Crystal; Space group; Case; Theory; Remark; Result
cubic Na2Te(111) covered by rhombohedral Bi2Te3(0001); -; -; r2SCAN+rVV10; -; "work per unit area to separate the interface into two free surfaces 0.24 J/m^2; shortest nearest-neighbor distance across the interface 3.18 angstrom"
Ca3MgAu2; Immm; -; r2SCAN; -; "principal component of the electric field gradient at the magnesium site 0.47 ×10²¹ V/m²; electric field gradient asymmetry η at the magnesium nucleus 0.69; magnitude of e²qQ/h at the Mg site 2.27 MHz; highest pure quadrupole resonance frequency of magnesium 0.633 MHz"
YMgSn2; P4/mmm; -; r2SCAN; -; "ħω_p 6.55 eV; √⟨v_F²⟩ 9.09 ×10⁵ m/s; ρλ 11.3 ×10⁻¹⁶ Ω m²; minimum plasma frequency 5.59 eV; maximum plasma energy ħω_p 6.99 eV; product of bulk resistivity and mean free path (ρ_0λ) along the optimal axis 10.2 ×10⁻¹⁶ Ω m²"
RbNiMnS3; P21/m; -; r2SCAN; -; "principal component of the electric field gradient at the rubidium site -5.29 ×10²¹ V/m²; electric field gradient asymmetry η at the rubidium nucleus 0.84; magnitude of e²qQ/h at the Rb site 17.1 MHz; highest pure quadrupole resonance frequency of rubidium 9.48 MHz; principal component of the electric field gradient at the manganese site -1.14 ×10²¹ V/m²; electric field gradient asymmetry η at the manganese nucleus 0.27"
Pt3Au2; R-3m; -; r2SCAN; -; heat of formation 0.0 eV per atom
K3ErTm2Se6; C2/m; -; r2SCAN+rVV10; -; "hole effective mass along [010] 0.50 m_e; hole eff. mass (a direction) 0.50 m_e; effective mass of holes along c* 3.1 m_e"
ScIr3B2; P6/mmm; neutral Ir vacancy, Ir-rich; r2SCAN; Another defect let the crystal relax to a form that is 3 meV per atom lower, so the crystal may be unstable, though in a metal so small a gain may come from the sampling of k-points; unrelaxed defect formation energy 2.76 eV
C15H15F3N2O2S; P-1; -; r2SCAN+rVV10; -; "principal component of the electric field gradient at the sulfur site 21.0 ×10²¹ V/m²; electric field gradient asymmetry η at the sulfur nucleus 0.57; magnitude of e²qQ/h at the S site 35.3 MHz; highest pure quadrupole resonance frequency of sulfur 18.6 MHz"
Zr2CuAl8; P4/mmm; -; r2SCAN; -; "unscreened Drude ħω_p 4.47 eV; minimum Drude plasma frequency over polarization directions 4.27 eV; ħω of the lowest plasmon 16.36 eV; localized surface plasmon resonance quality factor −ε_1/ε_2 at 633 nm 0.13; fraction of incident sunlight absorbed by an opaque specimen 38 %; visible light transmission (VLT) through a 10 nm film 25 %"
Ag3Ge; Pmmn; start: r²SCAN; G₀W₀@r2SCAN; -; "G0W0 electron lifetime at 2 eV 12.9 fs; inelastic mean free path (IMFP) of 2 eV electrons from G₀W₀ 10.3 nm; inelastic lifetime τ of 2 eV holes in the G0W0 approximation 11.4 fs; hole λ_inel (2 eV, G₀W₀) 7.8 nm; inelastic mean free path (IMFP) of 5 eV electrons from G₀W₀ 2.5 nm"
PtGeO4; C2/m; holes; HSE06+SOC; -; "(PF/τ)_max (300 K) 21 ×10¹⁰ W/(m K² s); (PF/τ)_max (600 K) 44 ×10¹⁰ W/(m K² s); (PF/τ)_max (900 K) 51 ×10¹⁰ W/(m K² s)"
RbTmW2O8; P-3m1; -; HSE06; -; "density ρ 5.14 g cm⁻³; formation energy with respect to competing phases -14 meV per atom"
CaZnSn; P63mc; -; r2SCAN; -; "linear thermal expansion coefficient α_a at 300 K 9.9 10⁻⁶/K; b-axis CTE at 300 K 9.9 10⁻⁶/K; linear thermal expansion coefficient along the c axis at 300 K 38.0 10⁻⁶/K"
SrBi2Ta2O9; Aea2; electron carriers; r2SCAN+SOC; -; "900 K Seebeck coefficient when doped to 1e+18 carriers per cubic centimeter -627 μV/K; 900 K Seebeck coefficient when doped to 1e+19 carriers per cubic centimeter -430 μV/K; 900 K Seebeck coefficient when doped to 1e+20 carriers per cubic centimeter -241 μV/K; 900 K Seebeck coefficient when doped to 1e+21 carriers per cubic centimeter -93 μV/K"
KSb; P21/c; germanium incorporated on the antimony sublattice (GeSb), reduced coordinates (0.32, 0.6, 0.29), position 4e; r2SCAN+rVV10 with HSE06 band edges; -; "(+1/0) charge transition level above the VBM 0.12 eV; (+1/0) charge transition level below the CBM 1.10 eV; (0/-1) charge transition level above the VBM 0.80 eV; (0/-1) charge transition level below the CBM 0.43 eV"
UNiAl(10-10) surface; P-62m; top layer UNiAl, then Al; r2SCAN; -; workfunction 3.2 eV